When zincblende BeSe is calculated with WC, the effective mass of electrons is 0.34 m_e.
When Sr3Mg3CuHg2 (P-62m) is calculated with r²SCAN, the magnetization M is 0.0 μB/atom.
When Cu5Ca (P6/mmm) is calculated with AM05, the density of states within about 0.2 eV of the Fermi energy is 0.424 states/eV per atom.
We ran Boltzmann equation in PET-MAD, on a structure that the potential relaxed and DFT didn't on RaIF (P4/nmm) (temperature: 300) and found that its κ_C/(κ_P + κ_C) at 300 K (phonon BTE, ML potential) is 10 %, its fraction of the scattering of heat-carrying phonons arising from four-phonon (4ph) processes at 300 K in a Boltzmann transport calculation with a machine learning interatomic potential (MLIP) is 25 % and its κ-weighted median phonon MFP (MLIP, BTE, 300 K) is 6.5 nm.
When Nb2Na2Si3O12 (P213) is calculated with r²SCAN, the average volume per atom is 14 A^3/atom.
We ran r2SCAN+U on Fe2Cs7F11 (Cmmm) and found that its mass density is 4.71 g/cc and its formation energy with respect to competing phases is 56 meV per atom.
When Ga2W3Hf3 (R32) is calculated with PET-OMat-S (machine-learned potential), the lowest zone-center optical phonon frequency (negative if imaginary) is 18.45 cm-1.
We ran r²SCAN on Na2LiPt3 (P63/mmc) and found that its shear modulus is 42 GPa and its Young modulus is 110 GPa.
When half-Heusler PtHfGe (+1% biaxial strain in the (110) plane) is calculated with GGA-PBEsol, the polycrystalline longitudinal sound velocity is 4.338 km s⁻¹, the transverse sound velocity v_t of the polycrystalline aggregate is 2.235 km s⁻¹ and the Debye temperature (elastic) is 278.1 K.
We ran r2SCAN+rVV10 on NiMgGe (P4/nmm) and found that its mass density is 5.59 g/cc, its formation energy with respect to competing phases is 30 meV per atom, its energy of cohesion is 3.93 eV atom⁻¹ and its DOS at E_F is 0.56 per eV per atom.
We ran GGA-PBEsol on PdNbP8 (P-31c) and found that its mass density is 4.78 g/cc and its DOS at E_F is 0.43 per eV per atom.
We ran GGA-PBEsol on beta-quartz SiO2 (+2% uniaxial strain along [0001]) (remark: doubtful) and found that its m_h* (harmonic average over directions) is 2.345 m_e.
When TiNb2N3 (P-6m2) is calculated with r²SCAN, the lowest zone-center optical phonon frequency (negative if imaginary) is 162.0 cm-1, the phonon-limited basal-plane resistivity at 300 K is 43.41 μΩ cm, the λ_e-ph is 0.473 and the average distance an electron travels between collisions at 300 K is 6.298 nm.
When Ag is calculated with PW91, the density of states within about 0.2 eV of the Fermi energy is 0.262 states/eV per atom, the Fermi velocity averaged over the Fermi surface is 14.25 10⁵ m/s, the direction-averaged Drude plasma frequency is 9.240 eV and the mean ρ_0 × λ over crystal directions is 8.352 10⁻¹⁶ Ω m². Experimentally, Ag (Fm-3m) has a plasma energy of 9.2 eV (Drude fit with constant interband permittivity).
When InAgSe2 (R-3m) is calculated with r²SCAN, the mass density is 7.00 g/cc, the formation energy with respect to competing phases is 66 meV per atom, the energy of cohesion is 3.05 eV atom⁻¹ and the DOS at E_F is 0.15 per eV per atom. In the lab, InAgSe2 (I-42d) shows a cohesive energy of 3.122 eV per atom (mass spectrometry). In the lab, InAgSe2 (chalcopyrite, I-42d) shows a density of 5.81 g/cm³ (X-ray).
When Si5N2S2Cl10 (P1) is calculated with r2SCAN+D4, the formation enthalpy is -1.3 eV atom⁻¹.
When Au5Ba (P6/mmm) is calculated with r²SCAN, the magnetization M is 0.0 μB/atom.
When Rb3Zn6Ge2Sb4 (I4/mmm) is calculated with r2SCAN+rVV10, the mass density is 5.35 g/cc, the formation energy with respect to competing phases is 121 meV per atom, the energy of cohesion is 2.31 eV atom⁻¹ and the DOS at E_F is 0.28 per eV per atom.
When ZrHfC2 (P4/mmm) (on the lattice of ZrTaC2) is calculated with GGA-PBEsol, the K_0 is 308 GPa.
When an interstitial H atom in Co2LuSiC (Cmcm) is calculated with r²SCAN, the binding energy of a single interstitial H atom is -0.60 eV, the change in cell volume induced by one extra hydrogen atom is 2.4 Å³ and the change in total cell magnetisation on addition of one hydrogen atom is 0.00 μ_B.
We ran r2SCAN+D4 on BiCl3 (P6322) and found that its calculated electronic band gap is 2.7 eV.
We ran r2SCAN+U on V2Sr7O11 (I4/mmm) and found that its mass density is 5.10 g/cc, its formation energy with respect to competing phases is 29 meV per atom and its DOS at E_F is 0.11 per eV per atom.
We ran r²SCAN on ThNF (R-3m) and found that its high-frequency dielectric constant ε_∞ is 4.93.
We ran r2SCAN+rVV10 on MgGeI4 (P21/m) and found that its formation enthalpy is -0.8 eV atom⁻¹.